Calculated properties

At the DFT-PBEsol level, CuAgTi3TeP6O24 (space group #146) shows a volume of the conventional unit cell (hexagonal axes) of 1407 Å³ and a number of formula units Z of 3. At the DFT-r2SCAN level, tetragonal PbVO3 shows a volume of the conventional unit cell of 68.34 Å³ and a number of atoms in the cell of 5. At the SevenNet-0+D3(BJ) (machine-learned potential) level, α-quartz-type GaAsO4 (space group P3121) shows a volume of the conventional unit cell (Z = 3) of 249.0 Å³. At the DFT-PBE level, auricupride (AuCu3) shows a volume of the conventional unit cell of 54.64 Å³ and a number of formula units Z of 1. According to DFT-r2SCAN, Cu2SeS (space group #115) has a volume of the conventional unit cell of 74.44 Å³ and a number of formula units Z of 1. According to DFT-r2SCAN, NaCeMnS3 (space group #62) has a volume of the conventional unit cell of 548.4 Å³ and a number of atoms in the cell of 24. At the DFT-PBEsol level, tetragonal yttrium oxychloride shows a volume of the conventional unit cell of 98.19 Å³ and a number of formula units Z of 2. According to OFR2, La4PdPtSi6 (space group #5) has a volume of the conventional unit cell of 513.2 Å³ and a number of atoms in the cell of 24. According to r²SCAN+U, Co3O4 (space group Fd-3m) has a volume of the conventional unit cell of 528.6 Å³ and a number of atoms in the cell of 56. According to MEAM (force field), Mn5Co (space group #189) has a volume of the conventional unit cell (Z = 1) of 72.41 Å³ and a volume per atom of 12.07 Å³. According to sX-LDA, B2CSe (space group I-42d) has a volume of the conventional unit cell of 152.0 Å³ and a number of formula units Z of 4. At the DFT-r2SCAN level, RbInH2 (space group #62) shows a volume of the conventional unit cell of 358.4 Å³ and a number of atoms in the cell of 16. At the DFT-PBEsol level, Tl2HgTe2 (space group P21/m) shows a volume of the conventional unit cell (Z = 2) of 313.8 Å³ and a volume per atom of 31.38 Å³. According to DFT-r2SCAN, CuAlZrSiN4 (space group #7) has a volume of the conventional unit cell (16 atoms) of 182.1 Å³. At the SevenNet-0 (machine-learned potential) level, Ti3O5 (trititanium pentoxide) (space group #63) shows a volume of the conventional unit cell of 376.5 Å³ and a number of formula units Z of 4. At the DFT-HSE06 level, AgS2 (space group #205) shows a volume of the conventional unit cell of 239.6 Å³, a number of atoms in the cell of 12 and a volume per atom of 19.97 Å³. According to DFT-r2SCAN, LiGaF3 (space group P-1) has a volume of the conventional unit cell (10 atoms) of 125.4 Å³ and a volume per atom of 12.54 Å³. According to PET-OMAD-S (machine-learned potential), Ge13Si3 (space group Cm) has a volume of the conventional unit cell of 709.4 Å³ and a number of atoms in the cell of 32. According to DFT-PBEsol, Mg2TiSiO6 (space group #146) has a volume of the conventional unit cell (hexagonal axes) of 278.7 Å³ and a number of formula units Z of 3. According to DFT-r2SCAN, Ag2CuPdF6 (space group #14) has a volume of the conventional unit cell of 263.8 Å³, a number of formula units Z of 2 and a volume per atom of 13.19 Å³. According to AM05, RbKZnS (space group #216) has a volume of the conventional unit cell of 456.6 Å³ and a number of atoms in the cell of 16. According to DFT-r2SCAN, Zr5Sb3S (space group #193) has a volume of the conventional unit cell (Z = 2) of 377.8 Å³. At the BEEF-vdW level, Sc2ZrIn (space group #139) shows a volume of the conventional unit cell (Z = 2) of 183.0 Å³ and a volume per atom of 22.87 Å³. At the EAM (force field) level, Fe3Co2PtNi2 (space group Fmmm) shows a volume of the conventional unit cell of 362.7 Å³ and a number of formula units Z of 4.